DFT results

Calculations on TaRh2Cu in Fm-3m with DFT (r2SCAN) (remark: metallic, and in good metals electrons carry most of the heat) yield a bulk/shear modulus ratio of 4.09, a speed of longitudinal sound waves of 5.00 km s⁻¹, a shear sound velocity of 2.15 km s⁻¹, a mean sound velocity v_m of 2.43 km s⁻¹, a Debye temperature of 299 K and a κ_ph,min of 0.88 W m⁻¹ K⁻¹.
With DFT (r2SCAN), we obtain for V2CSb in R-3m (remark: metallic, and in good metals electrons carry most of the heat) a bulk/shear modulus ratio of 1.83, a speed of longitudinal sound waves of 6.00 km s⁻¹, a shear sound velocity of 3.38 km s⁻¹, a mean sound velocity v_m of 3.76 km s⁻¹, a Debye temperature of 467 K and a κ_ph,min of 1.2 W m⁻¹ K⁻¹.
With DFT (r2SCAN), we obtain for Hf2NiGa3 in Cm, no. 8 (remark: metallic, and in good metals electrons carry most of the heat) a bulk/shear modulus ratio of 1.85, a speed of longitudinal sound waves of 4.76 km s⁻¹, a shear sound velocity of 2.66 km s⁻¹, a mean sound velocity v_m of 2.97 km s⁻¹, a Debye temperature of 350 K and a κ_ph,min of 0.88 W m⁻¹ K⁻¹.
Calculations on Y5AgZn4 in P4/mmm, no. 123 with DFT (r2SCAN) (remark: metallic, and in good metals electrons carry most of the heat) yield a bulk/shear modulus ratio of 1.88, a speed of longitudinal sound waves of 4.39 km s⁻¹, a shear sound velocity of 2.45 km s⁻¹, a mean sound velocity v_m of 2.73 km s⁻¹, a Debye temperature of 286 K and a κ_ph,min of 0.64 W m⁻¹ K⁻¹.
Calculations on CaAu3Al7 in R-3c, no. 167 with DFT (r2SCAN) (remark: metallic, and in good metals electrons carry most of the heat) yield a bulk/shear modulus ratio of 2.07, a speed of longitudinal sound waves of 4.93 km s⁻¹, a shear sound velocity of 2.67 km s⁻¹, a mean sound velocity v_m of 2.98 km s⁻¹, a Debye temperature of 338 K and a κ_ph,min of 0.83 W m⁻¹ K⁻¹.
Calculations on ordered Ta0.5Nb0.5Ga in Pmc2_1, no. 26 with DFT (r2SCAN) (remark: metallic, and in good metals electrons carry most of the heat) yield a bulk/shear modulus ratio of 1.85, a speed of longitudinal sound waves of 5.38 km s⁻¹, a shear sound velocity of 3.01 km s⁻¹, a mean sound velocity v_m of 3.36 km s⁻¹, a Debye temperature of 393 K and a κ_ph,min of 0.98 W m⁻¹ K⁻¹.
Calculations on Mg4Co7As6 in Im-3m, no. 229 with DFT (r2SCAN) (remark: metallic, and in good metals electrons carry most of the heat) yield a bulk/shear modulus ratio of 1.49, a speed of longitudinal sound waves of 5.88 km s⁻¹, a shear sound velocity of 3.50 km s⁻¹, a mean sound velocity v_m of 3.88 km s⁻¹, a Debye temperature of 484 K and a κ_ph,min of 1.3 W m⁻¹ K⁻¹.
Calculations on BaCd2P2 in P-3m1 with r²SCAN+rVV10 yield a bulk/shear modulus ratio of 1.65, a speed of longitudinal sound waves of 4.37 km s⁻¹, a shear sound velocity of 2.53 km s⁻¹, a mean sound velocity v_m of 2.81 km s⁻¹, a Debye temperature of 284 K and a κ_ph,min of 0.61 W m⁻¹ K⁻¹.